At the DFT-HSE06 level, half-Heusler YNiSb (-0.8% biaxial strain in the (001) plane) shows a calculated band gap of 0.45 eV.
According to DFT-r2SCAN, CoAl2Cr3S8 (R3m) has a net moment of 0.00 μB/atom.